{"compound": "RbOsNbO6", "space_group": "Cm", "method": "r2SCAN meta-GGA", "V/N [Å³/atom]": 15.3}
{"compound": "In7Cr9S24", "space_group": "Cm", "method": "r2SCAN meta-GGA", "energy above hull (E_hull) [meV per atom]": 6, "cohesive energy Ec [eV per atom]": 3.89, "theoretical density [g/cm^3]": 4.09}
{"compound": "YAl4", "space_group": "Imma", "method": "r2SCAN meta-GGA", "CIE 1976 lightness": 85, "a*": 1, "b* coordinate in CIELAB colour space": -1, "CIELAB chroma": 1}
{"compound": "BaSnS3", "space_group": "R-3c", "method": "GGA-PBEsol", "softest optical mode frequency at q = 0 (negative if unstable) [cm⁻¹]": -36.47}
{"compound": "Mg3Fe2Ga", "space_group": "Fd-3m", "method": "r2SCAN meta-GGA", "mean Mg Bader volume [Å3]": 9.0, "mean Fe Bader volume [Å3]": 27.9, "mean Ga Bader volume [Å3]": 21.1}
{"compound": "Ac4GeS3", "space_group": "I4/mmm", "method": "r2SCAN meta-GGA", "bulk modulus B [GPa]": 68}
{"compound": "SrCuAs (10-10) [P63/mmc]/BaSnO3 (110) [Pm-3m], fit 3", "method": "r²SCAN+rVV10", "work of separation per unit area [J/m^2]": 1.35, "shortest interatomic distance across the interface [Å]": 2.36, "interface dipole Δ [eV]": -0.896}
{"compound": "CoNiGa2", "space_group": "Cmcm", "method": "r2SCAN meta-GGA", "formation energy per atom [eV per atom]": -0.28}